Task: estimate the r²SCAN result for Au$_{10}$BaIn (Pmmm, No. 47).
Answer: Im ε$_{inter}$ at ħω = 0.5 eV 76, Im ε$_{inter}$ at ħω = 0.75 eV 59, Im ε$_{inter}$ at ħω = 1 eV 41, Im ε$_{inter}$ at ħω = 1.25 eV 26, Im ε$_{inter}$ at ħω = 1.5 eV 19 and Im ε$_{inter}$ at ħω = 2 eV 12

Task: estimate the r2SCAN+U result for O$_6$TaVZr (P4$_2$nm, No. 102).
Answer: ⟨V$_{Bader}$⟩(Zr) 10.0 Å3, ⟨V$_{Bader}$⟩(Ta) 9.0 Å3, ⟨V$_{Bader}$⟩(V) 8.1 Å3 and ⟨V$_{Bader}$⟩(O) 13.0 Å3

Q: What does r2SCAN with spin–orbit coupling give for conduction electrons in Ag$_2$HfO$_8$P$_2$ (P$\bar{3}$, No. 147)?
A: The Seebeck coefficient at 900 K and a carrier concentration of 1e+18 cm⁻³ is -572 μV/K, the Seebeck coefficient at 900 K and a carrier concentration of 1e+19 cm⁻³ is -375 μV/K, the Seebeck coefficient at 900 K and a carrier concentration of 1e+20 cm⁻³ is -188 μV/K and the Seebeck coefficient at 900 K and a carrier concentration of 1e+21 cm⁻³ is -53 μV/K.

Q: What does r2SCAN with HSE06 band edges give for V vacancy in Zn4V2O9 (P21) (site 2a at 0.14 0.17 0.0, in the growth that favours it most) (remark: further charges may be stable)?
A: The defect formation energy with E$_F$ halfway between the VBM and CBM is 5.76 eV.

Q: What does r²SCAN give for Sc3RuB7 (Cmcm)?
A: The ruthenium electric field gradient (V$_{zz}$) is -1.37 ×10²¹ V/m², the η of the EFG at Ru is 0.75, the Ru quadrupolar coupling magnitude is 15.3 MHz and the Ru NQR frequency ν$_{NQR}$ (highest line) is 4.21 MHz.

Task: estimate the r²SCAN result for PtAg2Au2 (Cm).
Answer: ΔH$_f$ -0.04 eV per atom

Q: What does r2SCAN+rVV10 give for Ga2Te2S (Imm2)?
A: The calculated band gap E$_g$ is 1.72 eV.

Q: What does r²SCAN give for La3RhSn (Pnma)?
A: The ρ is 6.46 g/cm^3, the energy above the convex hull of competing phases is 78 meV per atom, the cohesive energy E$_c$ is 4.83 eV per atom and the density of states at the Fermi level is 0.96 per eV per atom.

Q: What does r2SCAN+rVV10 give for C$_5$H$_8$N$_4$O$_2$ (Pca2$_1$, No. 29)?
A: The VB1–VB2 splitting is 0.00 eV.

Q: What does r²SCAN give for Ag$_2$CoY$_3$ (Cmmm, No. 65)?
A: The largest local spin moment inside an integration sphere is 1.61 μ_B.

Task: estimate the r²SCAN result for Pd$_{16}$Ta$_3$Ti$_9$ (P4/mmm, No. 123).
Answer: ΔH$_f$ -0.54 eV per atom

Task: estimate the r²SCAN result for Cu$_4$NbPt (F$\bar{4}$3m, No. 216).
Answer: real part ε$_1$ of the complex permittivity for 633 nm light 4.9 and imaginary permittivity ε″ at 633 nm 23

Q: What does r²SCAN give for HfLa$_6$O$_{12}$ (R$\bar{3}$, No. 148)?
A: The minimum hafnium–oxygen bond distance d$_{min}$ is 2.12 Å and the minimum lanthanum–oxygen bond distance d$_{min}$ is 2.37 Å.

Q: What does r²SCAN give for Al$_3$FeNb$_2$ (P6$_3$/mmc, No. 194)?
A: The unscreened intraband plasma energy is 2.47 eV, the energy of the lowest-lying plasmon is 18.72 eV, the solar absorptance at zero transmittance is 43 %, the VLT (10 nm film) is 20 %, the spectral width of the hyperbolic regime is 0.00 eV and the average interband ε₂ between 800 and 2500 nm is 41.

Task: estimate the r²SCAN result for Mn$_3$Pd$_3$Pt$_2$ (Cmmm, No. 65).
Answer: minimum manganese–platinum bond distance d$_{min}$ 2.66 Å and minimum manganese–palladium bond distance d$_{min}$ 2.72 Å

Q: What does r2SCAN+rVV10 give for AlInSe$_4$Zn (I$\bar{4}$, No. 82)?
A: The heat capacity per unit mass at constant volume and 298 K is 0.311 J/(g K).

Q: What does r2SCAN+rVV10 give for LaPO$_4$(001) covered by Ru(0001) (remark: this method failed a lab check: a work of adhesion's change between two substrates)?
A: The work of separation is 1.05 J/m2, the effective work of adhesion min(W$_{sep}$, 2γ_metal) is 1.05 J/m2 and the wetting angle is 132 deg.

Q: What does r²SCAN give for AlCuLa$_6$ (I4/mmm, No. 139)?
A: The cell volume per atom is 32.4 A^3/atom.

Q: What does r2SCAN shifted to the HSE06 gap give for Mo2O9SbSm (#15)?
A: The refractive index at 60° from [001] at a wavelength of 589 nm is 2.07, the RI at 589 nm (along b) is 2.07 and the refractive index at 589 nm for light polarized at 26° to a is 2.10.

Task: estimate the r²SCAN result for Al$_2$LaPd$_4$Zn (R$\bar{3}$m, No. 166).
Answer: Im ε$_{inter}$ at ħω = 0.5 eV 112, Im ε$_{inter}$ at ħω = 0.75 eV 58, Im ε$_{inter}$ at ħω = 1 eV 39, Im ε$_{inter}$ at ħω = 1.25 eV 32, Im ε$_{inter}$ at ħω = 1.5 eV 21 and Im ε$_{inter}$ at ħω = 2 eV 8.4

Task: estimate the r2SCAN+U result for BiMnO$_4$ (I4$_1$/amd, No. 141) (remark: In frozen waves, with the same functional and other k-points, the mode nearest to the one at 39i cm⁻¹ lies at 25i, so that frequency is doubtful).
Answer: percentage lattice strain Δa/a at 1% volume dilatation 0.46 and percent change in lattice parameter c per 1% change in volume 0.09

Q: What does r²SCAN give for CrPd3 (I4/mmm)?
A: The net spin moment is 0.00 μ_B/atom.

Task: estimate the PET-OMAD-S (machine-learned potential) result for As$_6$GaIn$_6$N (R3m, No. 160).
Answer: cell volume per atom 25.8 A^3/atom

Q: What does r2SCAN with spin–orbit coupling give for AuHf$_2$NV (P4/mmm, No. 123)?
A: The V orbital moment for magnetization along the c axis is -0.039 μ_B and the orbital moment per V atom (M ∥ a) is -0.040 μ_B.